Computed values

crystal; space group; case; measured; functional; remark; calculated optical energy gap [eV]
FePS3; C2/m; on the r2SCAN+rVV10 structure; -; r2SCAN+rVV10 with independent particles and HSE06's gap, where absorption reaches 1 per μm; by direct transitions alone, 0.06 eV above the indirect gap; 2.71
monoclinic Cs2ZnGe3S8; P21/c, monoclinic; geometry: r2SCAN-rVV10; Cs2ZnGe3S8 (phase not stated): band gap = 3.32 eV; r2SCAN+rVV10 with independent particles and HSE06's gap, where absorption reaches 1 per μm; "it relaxed far from the starting structure; by direct transitions alone, 0.38 eV above the indirect gap"; 3.58
monoclinic gallium monotelluride; C2/m, monoclinic; geometry: r2SCAN-rVV10; band gap = 1.66 eV (298 K); G0W0 and the Wannier-Mott model, for the lowest exciton, which may be dark or indirect; with the binding by the Wannier–Mott model; 1.90
Ga2Sn2S5; Pna21; on the r2SCAN structure; Ga2Sn2S5 (orthorhombic): band gap = 2.02 eV; G0W0 and the Wannier-Mott model, for the lowest exciton, which may be dark or indirect; with the binding by the Wannier–Mott model; 2.58